formula  symmetry  functional  formation energy [eV/atom]
Bi1 Cu1 O1 Pd1  P4/nmm  r2SCAN meta-GGA  -0.3